First-principles data

formula & symmetry & functional & remark & result \\
\hline
MgCd3STe3 & Pm & MACE-MPA-0 (machine-learned potential) & - & volume of the conventional unit cell 266.7 Å³; number of atoms in the cell 8 \\
GaIr2Ta & I4/mmm & r²SCAN-L & - & unit-cell volume 121.7 Å³; number of formula units Z 2; volume per atom 15.21 Å³ \\
Ga4Se3S & Pm & PBE+D3(BJ) & - & unit cell volume 189.1 Å³; number of formula units Z 1; volume per atom 23.64 Å³ \\
MoTiZn2N4 & P-3m1 & r²SCAN & - & unit cell volume 331.5 Å³; number of formula units Z 4 \\
Sr2NiO3F & P4/nmm & PET-OMat-S (machine-learned potential) & - & cell volume 195.6 Å³; number of atoms in the cell 14; volume per atom 13.97 Å³ \\
triclinic RuP4 & - & GGA-PBEsol & - & unit cell volume (15 atoms) 229.8 Å³; volume per atom 15.32 Å³ \\
ReMo2MnLuO12 & R3 & r²SCAN+U & - & unit-cell volume (hexagonal axes) 1063 Å³; number of formula units Z 3 \\
scheelite-type ZnSrF4 & - & HSE & - & conventional cell volume 352.8 Å³; number of formula units Z 4 \\
Au5Ni & Cmmm & AM05 & - & unit cell volume 193.7 Å³; number of atoms in the cell 12; volume per atom 16.14 Å³ \\
Be3CdTe4 & Pmm2 & GGA-PBEsol & - & cell volume V 197.3 Å³; number of atoms in the cell 8; volume per atom 24.66 Å³ \\
TaMnSe3 & P21/m & r²SCAN+rVV10 & doubtful: it relaxed to a cell whose proportions differ from the given one's by over 8% & unit cell volume 207.3 Å³; number of atoms in the cell 10 \\
Ti2MoNi & Cmmm & GGA-PBEsol & - & cell volume 114.0 Å³; number of atoms in the cell 8 \\
NiRh2Te4 & C2/m & r²SCAN & - & volume of the conventional unit cell (14 atoms) 303.7 Å³ \\
C21H15NS & P-1 & r²SCAN+rVV10 & - & unit cell volume 749.4 Å³; number of formula units Z 2 \\
La3RhGa3Si2 & P-62m & r²SCAN & - & cell volume 197.5 Å³; number of atoms in the cell 9 \\
NbTiLaO6 & C2 & GGA-PBE & - & unit-cell volume 483.5 Å³; number of atoms in the cell 36; volume per atom 13.43 Å³ \\
Mg3ZnO4 & Cmmm & r²SCAN+rVV10 & - & cell volume V 149.3 Å³; number of atoms in the cell 16; volume per atom 9.333 Å³ \\
Zr2TaSb & P4/mmm & OFR2 & - & unit cell volume (4 atoms) 82.60 Å³ \\
BeLiSb & F-43m & r²SCAN & - & unit cell volume (Z = 4) 203.5 Å³ \\
MgNaBO3 & C2/c & r²SCAN & - & volume of the conventional unit cell (Z = 4) 236.0 Å³; volume per atom 9.832 Å³ \\
NiAs-type MgTe & P63/mmc & r²SCAN+rVV10 & - & unit-cell volume 104.0 Å³; number of atoms in the cell 4 \\
Sn2TeSe & P4/mmm & r²SCAN+rVV10 & - & volume of the unit cell 117.4 Å³; number of atoms in the cell 4 \\
HgF & I4/mmm & AM05 & - & cell volume 156.2 Å³; number of atoms in the cell 8; volume per atom 19.52 Å³ \\
C6H3F5O3Se & P-1 & optPBE-vdW & - & cell volume 414.2 Å³; number of formula units Z 2 \\